DFT results

In$_{4}$AsN$_{3}$ (space group No. 215) by PBEsol -> cell volume V (Z = 1) 145.7 Å³
Sr$_{4}$Mg$_{4}$Ga$_{3}$Sn (space group No. 6) by r2SCAN -> cell volume V (Z = 1) 334.6 Å³
MnPt$_{2}$Al (space group No. 65) by LDA (remark: not the ground state) -> cell volume V (8 atoms) 110.2 Å³, volume per atom 13.78 Å³
Ti4C5 (space group I4/m) by GFN1-xTB (tight binding) -> cell volume V 190.0 Å³, number of formula units Z 2
La2Zr2O7 (space group Fd-3m) by PET-MAD-S 1.6 (machine-learned potential) -> cell volume V 1259 Å³, number of formula units Z 8, volume per atom 14.30 Å³
Cs2MnI6 (space group Fm-3m) by r2SCAN+U+rVV10 -> cell volume V (Z = 4) 1449 Å³
Sr$_{2}$LaRu$_{3}$O$_{9}$ (space group No. 164) by HSE06 -> cell volume V (Z = 1) 183.6 Å³
La$_{2}$Ir$_{3}$RhGe$_{4}$ (space group No. 115) by LDA -> cell volume V 179.6 Å³, number of formula units Z 1
SiSn (space group No. 186) by PBEsol -> cell volume V 107.7 Å³, number of atoms in the cell 4
Na3Zr4Se7 (space group R3) by r2SCAN -> cell volume V (hexagonal axes, Z = 3) 907.2 Å³, volume per atom 21.60 Å³
WMoSi$_{4}$ (space group No. 11) by PET-OMat-S (machine-learned potential) -> cell volume V 163.5 Å³, number of atoms in the cell 12, volume per atom 13.62 Å³
monoclinic titanium monoxide by PBEsol -> cell volume V 208.2 Å³, number of formula units Z 10
KNaSb$_{2}$F$_{10}$ (space group No. 1) by r2SCAN+rVV10 -> cell volume V 442.7 Å³, number of formula units Z 2
Ga$_{2}$AlNP$_{2}$ (space group No. 8) by PET-MAD-S 1.6 (machine-learned potential) -> cell volume V (Z = 2) 201.8 Å³
YGa$_{3}$N$_{4}$ (space group No. 121) by optB88-vdW -> cell volume V 214.3 Å³, number of atoms in the cell 16
SnPtS$_{4}$ (space group No. 164) by PBE+D3(BJ) -> cell volume V (Z = 1) 120.8 Å³, volume per atom 20.13 Å³
Ta$_{6}$Ru$_{7}$ (space group No. 166) by r2SCAN -> cell volume V (hexagonal axes) 614.7 Å³, number of atoms in the cell 39
Cs$_{2}$HgGeSe$_{4}$ (space group No. 121) by PBEsol -> cell volume V 505.2 Å³, number of atoms in the cell 16
CdIn$_{2}$GeN$_{4}$ (space group No. 121) by r2SCAN -> cell volume V (16 atoms) 229.3 Å³
NiIn$_{6}$ (space group No. 123) by SevenNet-0 (machine-learned potential) -> cell volume V 168.8 Å³, number of atoms in the cell 7
MgRh$_{6}$As$_{4}$ (space group No. 187) by r2SCAN -> cell volume V 166.8 Å³, number of atoms in the cell 11, volume per atom 15.16 Å³
TaGe (space group No. 216) by PBEsol -> cell volume V (Z = 4) 193.0 Å³
Ag3InTiSe4 (space group P-43m) by MACE-MPA-0 (machine-learned potential) -> cell volume V 264.2 Å³, number of formula units Z 1
AlZn (space group No. 123) by LDA -> cell volume V 30.64 Å³, number of atoms in the cell 2, volume per atom 15.32 Å³